First-principles data

| Formula | Symmetry | System | Functional | Result |
|---|---|---|---|---|
| Sr2LaGaO5 | Fmmm, #69 | vanadium dopant on a gallium site | r²SCAN with HSE06 band edges | transition level above valence band (+2/+1) 2.43 eV; transition level below conduction band (+2/+1) 2.56 eV; transition level above valence band (+1/0) 3.16 eV; transition level below conduction band (+1/0) 1.83 eV; transition level above valence band (0/-1) 3.98 eV; transition level below conduction band (0/-1) 1.01 eV |
| Ca2Hf7O16 | R-3 | Hf vacancy, site 18f at 0.0 0.37 0.89 | r²SCAN with HSE06 band edges | transition level above valence band (+1/0) 0.96 eV; transition level below conduction band (+1/0) 5.02 eV; transition level above valence band (-3/-4) 2.35 eV; transition level below conduction band (-3/-4) 3.63 eV |
| Sr6ZrO8 | Fm-3m, #225 | native zirconium interstitial | DD-RSH-CAM | transition level above valence band (+4/+3) 4.65 eV; transition level below conduction band (+4/+3) 2.27 eV; transition level above valence band (+2/0) 5.77 eV; transition level below conduction band (+2/0) 1.15 eV |
| Ag2Al2TeS3 | C2, #5 | fluorine dopant on a tellurium site | r²SCAN with HSE06 band edges | transition level above valence band (+1/-1) 1.90 eV; transition level below conduction band (+1/-1) 0.70 eV |